We ran r2SCAN+rVV10 on InGa3Se6 (space group P-3m1) and found that its magnetic moment is 0.00 μB/atom.

When orthorhombic LaGaAs2 (lanthanum gallium arsenide) (space group #62) is calculated with HSE06, the magnetic moment is 0.00 μB/atom.

When orthorhombic FeVO4 (iron(III) vanadate) (space group #74) is calculated with r2SCAN+U, the magnetic moment is 0.00 μB/atom.

When Cs4HfIn4SiP8 (space group I222) is calculated with r2SCAN+rVV10, the magnetic moment is 0.00 μB/atom.

We ran r2SCAN on Ba3Ni4As4 (space group Pmmm) and found that its magnetic moment is 0.00 μB/atom.

When cubic Ba-Co-In compound BaCoIn3 (space group #221) (using the BaRuIn3 cell parameters) is calculated with PBEsol+SOC (remark: doubtful), the magnetic moment is 0.00 μB/atom.

When rhombohedral TlSbTe2 (thallium antimony ditelluride) (space group #166) is calculated with r2SCAN+rVV10, the magnetic moment is 0.00 μB/atom.

We ran r2SCAN on rhombohedral BiAlSe2 (bismuth aluminum selenide) (space group #166) and found that its magnetic moment is 0.00 μB/atom.

When cubic Ba8Mg3RuW4O24 (space group #221) is calculated with r2SCAN+U, the magnetic moment is 0.00 μB/atom.

When trigonal LiSiS (space group #164) is calculated with r2SCAN, the magnetic moment is 0.00 μB/atom.

When tetragonal Gd-Cu-Al compound GdCu4Al8 (space group #139) is calculated with r2SCAN, the magnetic moment is 0.00 μB/atom.

When monoclinic CrTi2Te4 (chromium titanium telluride) (space group #12) (spin-parallel state) is calculated with LDA, the magnetic moment is 0.40 μB/atom.

When infinite-layer LaNiO2 (ε_biax = -0.8% in the (001) plane) is calculated with LDA+U, the magnetic moment is 0.22 μB/atom.

When rhombohedral BiAs (bismuth arsenide) (space group #160) is calculated with r2SCAN+D4, the magnetic moment is 0.00 μB/atom.

We ran BEEF-vdW on orthorhombic Fe-Ga-Al compound Fe6GaAl5 (space group #65) (↑↓↑↓ spin stacking of (001) planes) and found that its magnetic moment is 0.00 μB/atom.

We ran rVV10 on tetragonal Pt-Ni-Cu compound Pt3Ni4Cu (space group #139) and found that its magnetic moment is 0.44 μB/atom.